With r2SCAN with HSE06 band edges, we obtain for C on O's site in Dy2O3 (Ia-3) (remark: 4f levels left out) a transition level (3+/4+) above Ev of 2.38 eV, a transition level (3+/4+) below Ec of 3.11 eV, a triple donor level (2+/3+) above Ev of 2.41 eV, a triple donor level (2+/3+) below Ec of 3.07 eV, a double donor level (+/2+) above Ev of 3.02 eV and a double donor level (+/2+) below Ec of 2.47 eV.